Calculated properties

At the r2SCAN meta-GGA level, BaPtSn3 in I4mm shows an incompressibility of 68 GPa.